DFT results

V6MnFe5 (space group Immm, no. 71) | r2SCAN with spin–orbit coupling | magnetic anisotropy ΔE: 0.0005 meV per magnetic atom | total spin magnetisation (μ₀M_spin): 0.31 T